Simulation summary

La2Cr2O3S2 (I4/mmm) | r2SCAN (remark: not the ground state) | magnetic moment: 8.00 μB/formula unit